DFT results

## Ta₄Zn₄LiNaF₃₀ (space group P2/c)
DFT-r2SCAN results
conventional cell volume: 1138 Å³
number of formula units Z: 2

## KRbSSe (space group P3m1)
DFT-HSE06 results
unit cell volume: 141.8 Å³
number of formula units Z: 1
volume per atom: 35.45 Å³

## Pt₆TaY (space group P4/mmm)
DFT-r2SCAN results
unit cell volume (8 atoms): 131.2 Å³

## Cd5STe2Se2 (space group Cm)
PET-MAD-S 1.6 (machine-learned potential) results
volume of the conventional unit cell (20 atoms): 492.3 Å³

## GeTiO3 (space group P4mm)
revPBE+U results
cell volume: 70.71 Å³
number of atoms in the cell: 5

## UNa₂F₆ (space group P3̄)
r²SCAN+U results
unit-cell volume: 229.7 Å³
number of atoms in the cell: 18

## AuAgIn (space group P63/mmc)
SevenNet-0 (machine-learned potential) results
volume of the conventional unit cell: 117.8 Å³
number of atoms in the cell: 6
volume per atom: 19.64 Å³

## Sn₂HfSr₃O₉ (space group P4/mmm)
DFT-PBEsol results
volume of the unit cell (15 atoms): 203.0 Å³

## RhCu2Al4 (space group R-3m)
DFT-PBEsol results
conventional cell volume (hexagonal axes, Z = 3): 298.0 Å³

## Ga₄ZnMgSe₆Te₂ (space group C2)
DFT-HSE06 results
volume of the conventional unit cell: 743.4 Å³
number of formula units Z: 2
volume per atom: 26.55 Å³

## YNi5 (space group P6/mmm)
AM05 results
cell volume V (Z = 1): 77.98 Å³

## SnKClI₂ (space group P2₁/m)
vdW-DF2 results
unit cell volume: 399.0 Å³
number of formula units Z: 2